DFT results

compound & symmetry & case & method & remark & result \\
\hline
BaEuCl2F2 & P4mm & - & r²SCAN & - & electron density of states mass 0.40 m_e; effective density of conduction states at 300 K 6.4e+18 per cm³; distance to the next conduction band of its spin 0.71 eV; distance to the conduction bottom of the other spin 0.09 eV; hole density of states mass 32 m_e; effective density of valence states at 300 K 4.4e+21 per cm³ \\
NiPd12Bi3 & P4/mmm & - & r²SCAN & - & magnetic moment 0.00 μB per atom \\
4Hc-tantalum diselenide & - & - & LDA & doubtful: it includes the strain energy of another functional's geometry & formation energy -0.83 eV per atom \\
triclinic LiMoO2 & P-1 & temperature: 300 & derived from AMSET without the carriers' screening of phonons (r2SCAN's bands fitted to HSE06's, with spin-orbit coupling), and from the phonons' Boltzmann equation (r2SCAN) & - & peak figure of merit with electrons at 900 K for the lattice scaled from 300 K 0.39 \\
Ca2ScRh4Sb3 & P-4m2 & - & r²SCAN & - & nearest neighbours (Rh–Sb) 2.56 Å; nearest neighbours (Sc–Rh) 2.67 Å; nearest neighbours (Ca–Sb) 3.28 Å \\
monoclinic GeLaP2 & P2_1 & - & r2SCAN+rVV10 & - & calculated least direct gap 0.67 eV \\
triclinic C30H40Br2O2S2 & P-1 & - & HSE & - & calculated band gap 3.98 eV \\
In15SnO24 & C2 & - & r²SCAN & - & mean Bader charge (In) 1.93 e; mean Bader charge (Sn) 2.47 e; mean Bader charge (O) -1.31 e \\